{"compound": "rhombohedral Sc2NbMoC3H", "space_group": "R3m, rhombohedral", "method": "r²SCAN", "density ρ [g/cc]": 5.73, "energy relative to the most stable decomposition products [meV atom⁻¹]": -9, "E_coh [eV atom⁻¹]": 6.32, "density of states at the Fermi energy [per eV per atom]": 0.16}
{"compound": "tetragonal Nb2Se", "space_group": "P4/nmm, tetragonal", "system": "isolated sheet, layer count 1", "method": "r²SCAN-L", "calculated band gap [eV]": 0.0}
{"compound": "FeAl2O4 spinel", "method": "PBE+D3", "remark": "D3 may have made this false", "spin magnetic moment μS on the iron atom [μ_B]": 3.13}
{"compound": "tetragonal Rb3CoCl5", "space_group": "I4/mcm, tetragonal", "method": "HSE", "size of the largest magnetic moment inside any cobalt atomic sphere [μ_B]": 2.58}